At the DFT (r2SCAN) level, Sr2HoOsO6 [C2/m] shows an n-type DOS effective mass of 1.9 m_0, a N<sub>c</sub> at 300 K of 6.6e+19 per cm³, a gap to the next-higher conduction band in the same spin channel of 0.47 eV, a m<sub>h</sub>* of 3.2 m_0, a hole density-of-states effective mass of 5.1 m_0 and an effective density of states in the valence band at 300 K of 2.9e+20 per cm³.
At the r2SCAN+rVV10 level, a K(110) coating on Ta<sub>2</sub>C(01−11) (anti-CdI2 structure) shows an interfacial work of separation of 0.94 J m-2, a metal–substrate work of adhesion W<sub>a</sub> (not exceeding 2σ_metal) of 0.26 J m-2, a contact angle θ of 0 degrees and a vertical distance across the interface of 2.95 Å.
At the r2SCAN with spin–orbit coupling level, holes in Ag2CdSiSe3S [Cm] (remark: The undoped crystal's own electrons and holes change the coefficient by 10 μV/K or more up to 10¹⁸ per cm³ at 900 K, and the second set's often at heavier doping and lower temperature too. Those values hang on the gap, and on giving electrons and holes the same relaxation time. r2SCAN usually makes a gap too narrow. HSE06 gives these bands a gap of 1.51 eV) shows a 300 K Seebeck coefficient when doped to 1e+18 carriers per cubic centimeter of 532 uV/K, a 300 K Seebeck coefficient when doped to 1e+19 carriers per cubic centimeter of 337 uV/K, a 300 K Seebeck coefficient when doped to 1e+20 carriers per cubic centimeter of 162 uV/K and a 300 K Seebeck coefficient when doped to 1e+21 carriers per cubic centimeter of 60 uV/K.
At the hybrid DFT (HSE06) level, Sc3AsS2 [Immm] shows a lowest optical phonon frequency at Γ (imaginary shown as negative) of 123.8 cm^-1.
According to mBEEF, La3AlO [Pm-3m] has a N(E) within ~0.2 eV of E<sub>F</sub> of 0.605 states/eV per atom.
At the DFT (r2SCAN) level, N2 Sn1 Ti3 [P6<sub>3</sub>/mmc] shows a volume per atom of 13 Å^3/atom.
According to r2SCAN+rVV10, N1 Na1 Sn1 [P6<sub>3</sub>mc] has an area-normalized exfoliation energy of 111.7 meV/Å² and a non-dispersion part of the exfoliation energy of 93.3 meV/Å².
At the DFT-PBEsol level, ordered GaP<sub>0.75</sub>As<sub>0.25</sub> [P-43m] (remark: without LO-TO splitting) shows an ω<sub>max</sub>(Γ) of 350 cm^-1.
According to r2SCAN with HSE06 band edges, oxygen-site chlorine (ClO) in Ge1 Li2 O3 [Cmc2<sub>1</sub>] (Wyck. 8b, frac. coords. 0.15 0.18 0.4) has a charge-state transition level (+/-) referenced to the VBM of 4.20 eV and a charge-state transition level (+/-) under the CBM of 1.47 eV.
According to r2SCAN+U and HSE06, Ca1 F10 Fe2 [Pc] has an optical permittivity ε<sub>opt</sub> of 2.41, an ionic dielectric constant of 3.76, a refractive index (RI) of 1.55, a linear birefringence of 0.006, an optical reflectivity at photon energies below E<sub>g</sub> of 0.047 and an electronic polarizability of 14.3 Å³ per formula unit.
At the r2SCAN+rVV10 level, C<sub>4</sub>H<sub>5</sub>IN<sub>4</sub>O<sub>2</sub> [P-1] shows a hole effective mass m<sub>h</sub>* at 8° from [010] of 1.9 m_0, a m<sub>h</sub>* (16° from a) of 11 m_0 and an effective mass of holes at 5° to the ab-plane normal of 18 m_0.
At the DFT (r2SCAN) level, As4 Hf1 Ni3 Pd1 Ti1 Zr1 [Pm] shows a D(E<sub>F</sub>) with spin-orbit interaction of 0.18 per eV per atom.
At the DFT (r2SCAN) level, H2 O1 Sr1 V1 [I4/mcm] shows a net spin moment of 0.0 μ_B/atom.
At the DFT (r2SCAN) level, Cu2 La1 O2 S2 Y1 [P4mm] shows an n-type DOS effective mass of 0.45 m_0, a N<sub>c</sub> at 300 K of 7.5e+18 per cm³, an energy separation to the next conduction band of 0.08 eV, a m<sub>h</sub>* of 1.2 m_0, a hole density-of-states effective mass of 2.5 m_0 and an effective density of states in the valence band at 300 K of 1e+20 per cm³.
At the r2SCAN with spin–orbit coupling level, KAuS [Cmcm] shows a SOC-induced valence-band spin splitting of 0.00 meV, a valence-band spin-splitting constant of 0.00 eV Å, a conduction-band spin splitting Δ<sub>c</sub> of 0.00 meV and a spin-splitting parameter α of the conduction band of 0.00 eV Å.
At the DFT (r2SCAN) level, Cu1 Mg1 Zr4 [P4/mmm] shows a mean Bader charge on magnesium atoms of 1.00 e, a mean Bader charge on zirconium atoms of 0.07 e and a mean Bader charge on copper atoms of -1.28 e.
At the DFT (r2SCAN) level, Au1 Mg1 Zr2 [P4mm] shows a volume per atom of 21 Å^3/atom.
At the HSE06+D3(BJ) level, I1 O1 Y1 [R-3m] (under biaxial strain of +2.4% in the (0001) plane) shows a theoretical lowest direct band-gap energy E<sub>dir</sub> of 3.573 eV.
According to Eliashberg theory (on r2SCAN's linear response, with PBEsol's spin-orbit correction), C2 Pt1 Ti3 [P6<sub>3</sub>/mmc] has a r2SCAN electronic specific heat coefficient γ, including any spin-orbit correction of 12.47 mJ/(mol K²), a superconducting transition temperature from anisotropic Eliashberg theory in r2SCAN, including any correction for spin-orbit coupling of 2.1 K, an electron-phonon coupling strength of 0.59, a superconducting critical temperature T<sub>c</sub> (isotropic Migdal–Eliashberg, r2SCAN, with any spin–orbit coupling correction) of 1.9 K, a clean-limit London penetration depth (r2SCAN, with any spin-orbit correction) of 69 nm and a clean-limit coherence length (r2SCAN, with any SOC correction) of 149 nm.
According to r2SCAN with spin–orbit coupling, Ba1 Cu2 S4 Sn1 [C2] (remark: The undoped crystal's own electrons and holes change the coefficient by 10 μV/K or more up to 10¹⁸ per cm³ at 900 K, and the second set's often at heavier doping and lower temperature too. Those values hang on the gap, and on giving electrons and holes the same relaxation time. r2SCAN usually makes a gap too narrow. HSE06 gives these bands a gap of 2.13 eV) has an intrinsic Seebeck coefficient along the direction of highest electrical conductivity at 900 K of -394 uV/K, a Seebeck coefficient S of the undoped material at 900 K along the axis of second-highest conductivity of -502 uV/K and an undoped Seebeck coefficient along the third-best conducting direction at 900 K of -630 uV/K.
According to DFT (r2SCAN), La3In2Ga4 [C2/m] has an interband ε<sub>2</sub> at 3 eV of 14 and an interband ε<sub>2</sub> at 5 eV of 9.4.
According to r2SCAN with spin–orbit coupling, valence-band holes in N3 O9 Y1 [P2<sub>1</sub>/c] (remark: The holes are so heavy that they may hop rather than move in bands, which the calculation assumes) has a 900 K Seebeck coefficient when doped to 1e+18 carriers per cubic centimeter of 830 uV/K, a 900 K Seebeck coefficient when doped to 1e+19 carriers per cubic centimeter of 631 uV/K, a 900 K Seebeck coefficient when doped to 1e+20 carriers per cubic centimeter of 433 uV/K and a 900 K Seebeck coefficient when doped to 1e+21 carriers per cubic centimeter of 233 uV/K.
According to HSE06 with spin–orbit coupling, negative charge carriers (e⁻) in P2 Sr4 Te1 [Fd-3m] has a 600 K Seebeck coefficient when doped to 1e+18 carriers per cubic centimeter of -478 uV/K, a 600 K Seebeck coefficient when doped to 1e+19 carriers per cubic centimeter of -284 uV/K and a 600 K Seebeck coefficient when doped to 1e+20 carriers per cubic centimeter of -118 uV/K.
According to DFT (r2SCAN), cubic SnP<sub>2</sub>O<sub>7</sub> [Pa-3] has an E_above_hull of 49 meV/atom, a crystal binding energy relative to isolated atoms of 5.18 eV atom⁻¹, a ρ of 3.43 g cm⁻³ and a formation energy with SOC of -2.186 eV atom⁻¹.
At the DFT (r2SCAN) level, Nb1 P1 Sc1 [Pnma] shows a R(450 nm) of 46 %, a R(550 nm) of 50 %, a R(633 nm) of 53 % and a R(650 nm) of 53 %.
At the r2SCAN+rVV10 level, a neutral Ga vacancy in HgGa4As4Se [R3m] (site 3a at 0 0 0.59, Ga-rich) (remark: ends as Se on Ga's site beside a vacancy of Se) shows a defect formation energy (no ionic relaxation) of 3.86 eV and a Δμ<sub>tot</sub> of 0.9 μB.
At the DFT (r2SCAN) level, Bi1 In1 Pd2 Zr2 [I-42d] (T/K = 600) shows a cutoff frequency for 50% of the phonon heat transport of 41 cm^-1 and a cutoff frequency for 90% of the phonon heat transport of 97 cm^-1.
According to DFT (r2SCAN), Ba3WO6 [P21/c] has a frequency of the strongest IR mode of 295 cm^-1, an I<sub>IR</sub> of the strongest band of 1520 km/mol, an infrared intensity sum of 11262 km/mol and a highest polar longitudinal optical phonon frequency of 666 cm^-1.
According to DFT (r2SCAN), Au1 Ge4 Rh3 Y2 [P-4m2] has a bare plasma frequency ω<sub>pl</sub> of 4.25 eV, a v<sub>F</sub>,rms of 4.83 ×10⁵ m/s, a resistivity–mean free path product (ρλ) of 13.8 ×10⁻¹⁶ Ω m², a minimum unscreened plasma frequency of 2.46 eV, a highest plasma frequency ω<sub>p</sub> in any direction of 4.90 eV and a ρλ product along the best axis of 10.3 ×10⁻¹⁶ Ω m².
According to DFT-PBEsol, Se4 Sn1 Zn2 [I-42m] has an enthalpy of formation of -0.5 eV atom⁻¹.
At the DFT (r2SCAN) level, LaBiO3 [R3c] shows a volume per atom of 17 Å^3/atom.
At the DFT (r2SCAN) level, Ag1 Cu1 S1 [Cmcm] shows a C11 of 120 GPa, a C12 of 69.0 GPa, a C13 of 29.4 GPa, a C22 of 103 GPa, a C23 of 22.1 GPa and a C33 of 53.8 GPa.